- CaCrO4 (calcium chromate) in #141: r2SCAN, from the elastic constants longitudinal sound velocity vl (polycrystalline average) 6.18 km s⁻¹, polycrystalline transverse sound velocity 3.13 km s⁻¹, Debye characteristic temperature from elastic data 422 K